{"compound": "tetragonal Cu₂BeBr₄", "space_group": "I-42m", "method": "r2SCAN meta-GGA", "unit cell volume [Å³]": 333.3, "number of formula units Z": 2}
{"compound": "cubic NbRh₄Al", "space_group": "F-43m", "method": "r2SCAN meta-GGA", "unit cell volume (24 atoms) [Å³]": 364.7}
{"compound": "1T-PtSe₂", "method": "optB88-vdW", "remark": "doubtful: it relaxed to a cell whose proportions differ from the given one's by over 8%", "unit cell volume [Å³]": 66.46, "number of atoms in the cell": 3, "volume per atom [Å³]": 22.15}
{"compound": "orthorhombic Cu₂SnSiO₆", "space_group": "Pmm2", "method": "HSE06 hybrid DFT", "remark": "not the ground state", "unit cell volume [Å³]": 132.3, "number of formula units Z": 1}